r2SCAN meta-GGA gives a random mixed crystal of Al0.5Mn0.5B2 [P6/mmm] an alloy mixing energy E_mix of 35.4 meV per atom, an enthalpic interaction parameter of 0.425 eV per shared site, a density of 4.16 g/cc and a relative excess volume V^E/V_Vegard of 1.9 %.
r2SCAN+U predicts that a random alloy of CaNi0.5Fe0.5Si2O6 [C2/c] has an alloy mixing energy E_mix of 1.1 meV per atom, an enthalpic interaction parameter of 0.045 eV per shared site, a density of 3.73 g/cc and a relative excess volume V^E/V_Vegard of 0.0 %.
r2SCAN+rVV10 predicts that a random mixed crystal of MoSe1.5S0.5 [P6_3/mmc] has an alloy mixing energy E_mix of 1.4 meV per atom, an enthalpic interaction parameter of 0.011 eV per shared site, a density of 6.36 g/cc and a relative excess volume V^E/V_Vegard of 0.4 %.
r2SCAN meta-GGA predicts that a random mixed crystal of Cu2Hg0.25Fe0.75SiS4 [Pmn2_1] has an alloy mixing energy E_mix of 2.9 meV per atom, an enthalpic interaction parameter of 0.125 eV per shared site, a total spin moment per atom of 0.00 μB/atom, a density of 4.28 g/cc and a relative excess volume V^E/V_Vegard of 0.0 %.
r2SCAN meta-GGA gives a random alloy of Zn0.125Mg0.875GeAs2 [I-42d] an alloy mixing energy E_mix of 3.8 meV per atom, an enthalpic interaction parameter of 0.139 eV per shared site, a density of 4.29 g/cc and a relative excess volume V^E/V_Vegard of 0.1 %.
r2SCAN+U predicts that a random mixed crystal of Zn0.5Mn0.5V2O4 [I4_1/a] has an alloy mixing energy E_mix of 1.6 meV per atom, an enthalpic interaction parameter of 0.045 eV per shared site, a density of 4.94 g/cc and a relative excess volume V^E/V_Vegard of 0.1 %.
r2SCAN meta-GGA predicts that a random mixed crystal of CuAl0.5Ga0.5Se2 [I-42d] has an alloy mixing energy E_mix of 0.7 meV per atom, an enthalpic interaction parameter of 0.012 eV per shared site, a density of 5.16 g/cc and a relative excess volume V^E/V_Vegard of 0.0 %.
r2SCAN meta-GGA gives a random mixed crystal of LaRh1.5Co0.5Ge2 [I4/mmm] an alloy mixing energy E_mix of 0.0 meV per atom, an enthalpic interaction parameter of 0.000 eV per shared site, a density of 8.44 g/cc and a relative excess volume V^E/V_Vegard of 0.3 %.
r2SCAN meta-GGA gives a random mixed crystal of Zr0.625Ti0.375O2 [P2_1/c] an alloy mixing energy E_mix of 26.2 meV per atom, an enthalpic interaction parameter of 0.335 eV per shared site, a density of 5.32 g/cc and a relative excess volume V^E/V_Vegard of 1.5 %.